Simulation summary

Compound, Space group, Theory, Elastic constant C11 [GPa], Elastic constant C12 [GPa], Elastic constant C13 [GPa], Elastic constant C22 [GPa], Elastic constant C23 [GPa], Elastic constant C33 [GPa]
monoclinic S2SbV, C2/c, DFT-r2SCAN, 190, 33.3, 50.4, 122, 32.3, 108